DFT results

## SrBiO2I (Cmcm), holes
r2SCAN with spin–orbit coupling results
S at carrier concentration 1e+18 cm⁻³ and T = 600 K: 747 μV K⁻¹
S at carrier concentration 1e+19 cm⁻³ and T = 600 K: 549 μV K⁻¹
S at carrier concentration 1e+20 cm⁻³ and T = 600 K: 352 μV K⁻¹
S at carrier concentration 1e+21 cm⁻³ and T = 600 K: 167 μV K⁻¹

## monoclinic VTaMg4As6 (Cm)
PBEsol results
minimum optical phonon frequency ω_min at the Γ point (imaginary modes negative): 30.23 cm^-1

## Y2Ru2Zn3 (C2/m)
r²SCAN results
C44: 37.2 GPa
C55: 40.5 GPa
C66: 24.7 GPa
C15: -6.8 GPa
C25: 13.6 GPa
C35: -2.8 GPa

## orthorhombic InSc3O2 (Pmmn), Ge_In center, sublattice concentration 1/4
HSE06 results
electronic density of states near the Fermi level (within about 0.4 eV): 0.251 states/eV per atom

## orthorhombic In2Pd5Ge (Pbam)
r²SCAN results
Pd-4d N(EF) per eV per Pd atom: 0.25
In-5s N(EF) per eV per In atom: 0.048
In-5p N(EF) per eV per In atom: 0.39
Ge-4s N(EF) per eV per Ge atom: 0.089
Ge-4p N(EF) per eV per Ge atom: 0.28

## huntite-type neodymium gallium borate, N_O center, 9e position (0.59, 0, 0.5), grown under conditions most conducive to this defect
r2SCAN with HSE06 band edges results
remark: further charges may be stable
defect formation energy at the valence band maximum (q = 0): 2.63 eV
defect formation energy at the valence band maximum (q = -1): 4.98 eV

## tetragonal RuMn2P (P4/mmm), double counting: fixed, kelvin: 600
r2SCAN+DMFT at 600 K with a fixed double counting results
minimum of the magnetic-ion character at the VBM and at the CBM (DMFT, 0 if gapless or if the gap is set by a wide band): 0.00 %

## Ba2MgTe3O12 (R-3m)
r²SCAN results
computed smallest direct gap including spin–orbit coupling (SOC): 2.84 eV

## tetragonal CuAg2 (101) surface (P4/nmm), slab thickness = 8.2 Å
WC results
remark: doubtful: it includes the strain energy of another functional's geometry
surface formation energy: 1.24 J/m²

## SrNi4O8 (R-3m)
HSE06 results
average volume per atom: 12.7 A^3/atom

## tetragonal ZnScLa2 (110) surface (P4mm), slab thickness = 7.5 Å
r²SCAN results
surface formation energy: 0.84 J/m²

## trigonal TiCaTeO6 (P312)
r²SCAN results
main Raman peak position: 695 cm^-1
percent area of the most intense Raman band: 46
scattering efficiency per unit path length and solid angle of the strongest Raman peak: 380 ×10⁻⁹ per cm per sr
total Raman scattering efficiency: 840 ×10⁻⁹ per cm per sr
⟨ε∞⟩: 3.91

## monoclinic NbTaIn2O8 (P2)
r²SCAN results
average distance from Ta to its 6 nearest neighbors: 2.001 Å
average distance from Nb to its 6 nearest neighbors: 2.007 Å

## orthorhombic Ga3MoMg2 (Cmcm)
r²SCAN results
volume-specific absorption cross-section σ_abs/V of a small sphere in H₂O (400–700 nm): 10 μm²/μm³
volume-specific absorption cross-section σ_abs/V of a small sphere in H₂O (700–1350 nm): 5.2 μm²/μm³

## Ba4AgSb3O12 (Im-3m), electrons
r2SCAN with spin–orbit coupling results
remark: The undoped crystal's own electrons and holes change the coefficient by 10 μV/K or more up to 10¹⁸ per cm³ at 600 K and up to 10¹⁹ at 900 K, and the second set's often at heavier doping and lower temperature too. Those values hang on the gap, and on giving electrons and holes the same relaxation time. r2SCAN usually makes a gap too narrow. HSE06 gives these bands a gap of 1.23 eV
S at carrier concentration 1e+18 cm⁻³ and T = 600 K: -295 μV K⁻¹
S at carrier concentration 1e+19 cm⁻³ and T = 600 K: -218 μV K⁻¹
S at carrier concentration 1e+20 cm⁻³ and T = 600 K: -74 μV K⁻¹

## monoclinic Sr3SbP (P2_1/c)
r2SCAN+rVV10 results
principal EFG component Vzz at the Sb site: -3.62 ×10²¹ V/m²
electric field gradient asymmetry η at the antimony nucleus: 0.75
absolute value of the nuclear quadrupole coupling constant of antimony: 47.5 MHz
highest nuclear quadrupole resonance frequency of antimony: 13.1 MHz
principal EFG component Vzz at the P site: 2.25 ×10²¹ V/m²
electric field gradient asymmetry η at the phosphorus nucleus: 0.89

## PtTe2 (R-3m)
r2SCAN+rVV10 results
K0: 40 GPa

## tetragonal Ni6CuW (P4/mmm)
EAM (force field) results
minimum optical phonon frequency ω_min at the Γ point (imaginary modes negative): 128.9 cm^-1

## hexagonal CuLiO2 (P6_3/m), temperature: 300
HSE06 results
HSE06 BTE lattice thermal conductivity κL in the best-conducting direction at room temperature: 71.87 W/m-K
directionally averaged lattice thermal conductivity κL of the isotopically pure crystal at room temperature from the HSE06 phonon BTE: 26.00 W/m-K
HSE06-BTE ratio of four-phonon to total scattering for heat-conducting modes at room temperature: 11.4 %
Λ at κ_cum/κL = 0.5 (HSE06 phonon BTE, 300 K): 54.0 nm
κ_lat (a axis, 300 K, HSE06 BTE): 2.49 W/m-K
bb component of the lattice thermal conductivity tensor at room temperature (BTE with HSE06 force constants): 2.49 W/m-K

## orthorhombic InYTe3 (010) surface (Cmc2_1), slab: large
the study of adsorption in HSE06 (starting from r2SCAN+rVV10's structures) results
E_ads of CO (HSE06): 0.01 eV

## cubic Ca3AsBr3 (Pm-3m)
r2SCAN+rVV10 results
As 4s orbital occupancy per atom: 1.8
barycentre of the filled part of the As 4s band referenced to the valence band edge Ev: -9.09 eV
As 4p orbital occupancy per atom: 5.1
barycentre of the filled part of the As 4p band referenced to the valence band edge Ev: -0.87 eV
Br 4p orbital occupancy per atom: 5.7
barycentre of the filled part of the Br 4p band referenced to the valence band edge Ev: -4.02 eV

## monoclinic Zn3ScY (C2/m)
r²SCAN results
Y-4d N(EF) per eV per Y atom: 0.61
Sc-3d N(EF) per eV per Sc atom: 0.83
Zn-3d N(EF) per eV per Zn atom: 0.010

## wolframite-type MgMoO4 (P2/c), Cl on O's site, site 4g at 0.28 0.39 0.06, in the growth that favours it most
r2SCAN with HSE06 band edges results
remark: further charges may be stable
formation energy ΔEf with the Fermi level at the center of the bandgap: 0.65 eV

## monoclinic ReNiSrO6 (C2)
r2SCAN+U shifted to the HSE06 gap results
refractive index (589 nm, 21° from c): 2.19
n(589 nm) at 23° from the a axis: 2.48
refractive index n along [010] at λ = 589 nm: 2.54